{"formula": "CrMnTaS6", "sg": "Cm", "xc": "r2SCAN-L", "remark": "doubtful: the gap is so narrow that the bands may be crossed or inverted", "calculated band gap [eV]": 0.11}
{"formula": "PbSr3Na2O6", "sg": "C2/m", "xc": "r2SCAN shifted to the HSE06 gap", "onset of direct absorption at 1 per μm [eV]": 3.03, "calculated onset above band gap [eV]": 0.15, "onset of direct absorption at 10 per μm [eV]": 3.46, "direct absorption at 589 nm [per μm]": 0.00, "efficiency of an ideal solar cell 0.5 μm thick by direct absorption [%]": 4.0}
{"formula": "Hg2Cd2SeTe3", "sg": "Pmm2", "xc": "N12", "calculated band gap [eV]": 0.00}
{"formula": "Al3SmPb2O8", "sg": "Pn-3m", "case": "Tl atom occupying a Pb lattice site", "xc": "r2SCAN with HSE06 band edges", "remark": "further charges may be stable; The perfect crystal gains by a distortion that a defect or a carrier set off in another calculation, so it is probably unstable at 0 K, and these numbers are for the undistorted form; 4f levels left out", "transition level above valence band (+1/-1) [eV]": 1.27, "transition level below conduction band (+1/-1) [eV]": 2.80}
{"formula": "Ga3InSe4", "case": "Si atom occupying a Ga lattice site (site 1 of 3) in a sheet, 16.7% Si substitution", "xc": "SCAN", "remark": "doubtful", "work function [eV]": 3.95}
{"formula": "SnCd2Cs2Te4", "sg": "C2/m", "case": "under uniaxial strain of -1% in the [100] direction", "xc": "TASK", "calculated smallest direct gap [eV]": 1.930}
{"formula": "Hg4Cd2Mg2TeSe7", "sg": "I4mm", "xc": "PET-OMat-S (machine-learned potential)", "shear modulus (Hill average) [GPa]": 21.63, "Young's modulus (Hill average) [GPa]": 56.75, "highest zone-centre vibration of the computed cell [cm⁻¹]": 235.5, "Poisson's ratio (Hill average)": 0.312, "longitudinal speed of sound in a polycrystal [km/s]": 3.250, "transverse speed of sound in a polycrystal [km/s]": 1.699}
{"formula": "WN2", "sg": "P6422", "xc": "DFT-r2SCAN", "static dielectric constant": 21.8}